Calculations on ZnLaTlTe3 (space group Cmcm) with r2SCAN+rVV10 yield a unit cell volume (24 atoms) of 809.5 Å³.